Computed values

Q: What does Boltzmann equation in r2SCAN+U give for spinel MnFe2O4 (remark: without scattering by spins)?
A: The r2SCAN+U Boltzmann-transport phonon thermal conductivity anisotropy factor (highest/lowest direction) at T = 300 K is 1.00, the smallest principal value of the lattice thermal conductivity tensor at 300 K from the Boltzmann transport equation with r²SCAN+U is 17.53 W/mK and the r2SCAN+U direction-averaged lattice thermal conductivity κL at 300 K is 17.53 W/mK.

Q: What does Boltzmann equation in r2SCAN+U give for Cu2MoO5 (copper molybdenum oxide) (C2/m, no. 12) (remark: without scattering by spins)?
A: The r2SCAN+U Boltzmann-transport phonon thermal conductivity anisotropy factor (highest/lowest direction) at T = 300 K is 2.86, the smallest principal value of the lattice thermal conductivity tensor at 300 K from the Boltzmann transport equation with r²SCAN+U is 1.17 W/mK and the r2SCAN+U direction-averaged lattice thermal conductivity κL at 300 K is 1.99 W/mK.

Q: What does Boltzmann equation in r2SCAN+U give for Mg2VO3 (P-3m1) (remark: without scattering by spins)?
A: The r2SCAN+U Boltzmann-transport phonon thermal conductivity anisotropy factor (highest/lowest direction) at T = 300 K is 1.36, the smallest principal value of the lattice thermal conductivity tensor at 300 K from the Boltzmann transport equation with r²SCAN+U is 24.99 W/mK and the r2SCAN+U BTE lattice thermal conductivity κ_lat at 300 K, averaged over x, y and z is 31.06 W/mK.

Q: What does Boltzmann equation in r2SCAN+U give for Co2(CO3)(OH)2 (P2_1/c, no. 14) (remark: without scattering by spins)?
A: The r2SCAN+U Boltzmann-transport phonon thermal conductivity anisotropy factor (highest/lowest direction) at T = 300 K is 2.61, the smallest principal value of the lattice thermal conductivity tensor at 300 K from the Boltzmann transport equation with r²SCAN+U is 2.85 W/mK and the mean phonon thermal conductivity κph at 300 K and 50 nm grain size calculated using r2SCAN with a Hubbard U correction is 3.1 W/mK.